Calculated properties

Formula & Space group & Method & Result \\
\hline
Co5Si & P4/mmm & PET-OMat-S (machine-learned potential) & conventional cell volume 64.93 Å³; number of atoms in the cell 6; volume per atom 10.82 Å³ \\
Ge2MoTe4 & C2/m & GAM & conventional cell volume 463.8 Å³; number of formula units Z 2; volume per atom 33.13 Å³ \\
KGeP & R3m & PBEsol & conventional cell volume (hexagonal axes, Z = 3) 222.3 Å³ \\
LuCuSe2 & P3m1 & r²SCAN+rVV10 & conventional cell volume 88.04 Å³; number of formula units Z 1 \\